Computed values

In5P3S3 in #8; r2SCAN+rVV10; net moment: 0.00 μB per atom
θ-dinickel silicide; r²SCAN; net moment: 0.00 μB per atom
FeRh5 in #123; r2SCAN-L (remark: not the ground state); net moment: 0.46 μB per atom
titanium oxybromide in #59; rVV10; net moment: 0.00 μB per atom
FePd3(11-20) in #166, thickness t = 6.8 Å; r2SCAN+rVV10; net moment: 1.06 μB per atom
Br8CsPb2Pu in #10; r2SCAN+rVV10; net moment: 0.42 μB per atom
ScZrTi in P-6m2; r2SCAN+rVV10 (remark: the magnetic order is undecided); net moment: 0.00 μB per atom
Br2ILa2 in #12; r2SCAN+rVV10; net moment: 0.03 μB per atom
PtY8Zn2 in #12; r²SCAN; net moment: 0.05 μB per atom
KNb6Se8 in #174; r²SCAN; net moment: 0.00 μB per atom
Lu4O5 in #147; r²SCAN; net moment: 0.00 μB per atom
Ir2SbSn in #26; r2SCAN+rVV10; net moment: 0.00 μB per atom